crystal & space group & method & result \\
\hline
orthorhombic chromium orthoniobate (CrNbO4) & Pbcn, no. 60 & HSE06 & magnitude of the largest Cr magnetic moment within atomic spheres 2.41 μ_B \\
triclinic disodium manganese diphosphate (Na2MnP2O7) & P-1, no. 2 & HSE06 & magnitude of the largest Mn magnetic moment within atomic spheres 4.26 μ_B \\
hexagonal Mo2Rb3Br9 & P6_3/mmc, no. 194 & HSE06 & magnitude of the largest Mo magnetic moment within atomic spheres 2.13 μ_B \\
monoclinic InCu2Rb3F9 & C2/m, no. 12 & HSE06 & magnitude of the largest Cu magnetic moment within atomic spheres 0.43 μ_B \\
tetragonal CoCeRb2O4 & I-4, no. 82 & HSE06 & magnitude of the largest Co magnetic moment within atomic spheres 2.50 μ_B \\
monoclinic OsAg3Na2O6 & C2/m, no. 12 & HSE06 & magnitude of the largest Os magnetic moment within atomic spheres 0.42 μ_B \\
CsKRhCl6 & P312 & HSE06 & magnitude of the largest Rh magnetic moment within atomic spheres 0.68 μ_B \\
orthorhombic Fe2GaO5B & Pbam, no. 55 & HSE06 & magnitude of the largest Fe magnetic moment within atomic spheres 3.42 μ_B; magnitude of the largest O magnetic moment within atomic spheres 0.10 μ_B \\
triclinic Cs3Mo6O38P10 & P-1, no. 2 & HSE06 & magnitude of the largest Mo magnetic moment within atomic spheres 1.43 μ_B; magnitude of the largest O magnetic moment within atomic spheres 0.17 μ_B \\
trigonal MoTaTiO6 & P-31c, no. 163 & HSE06 & magnitude of the largest Mo magnetic moment within atomic spheres 1.79 μ_B \\
trigonal MnBiLiF6 & P-31c, no. 163 & HSE06 & magnitude of the largest Mn magnetic moment within atomic spheres 4.26 μ_B \\
tetragonal Ni2Tl2RbF7 & I4/mmm, no. 139 & HSE06 & magnitude of the largest Ni magnetic moment within atomic spheres 1.74 μ_B \\